Simulation summary

Calculations on TaTi2S2Se4 [Cm] (-1.5% biaxial strain in the (001) plane) with r2SCAN+D3(BJ) yield a longest Ta bond length in the first coordination shell of 2.581 Å and a strain along the (001) plane normal of 0.762 %.